Formula & Symmetry & System & Method & Result \\
\hline
Be1 C1 N2 & I$\bar{4}$m2, #119 & uniaxially strained by +1% along [001] & HSE06+BSE & binding energy E$_b$ of the lowest-energy direct exciton 1.197 eV; n$_{BSE}$(589 nm) 2.033 \\
Rb2 S4 Sc1 Y1 & P$\bar{3}$m1, #164 & - & G0W0+BSE & binding energy E$_b$ of the lowest-energy direct exciton 0.709 eV; E$_{opt}$ (first bright exciton) 3.626 eV; n$_{BSE}$(589 nm) 2.293 \\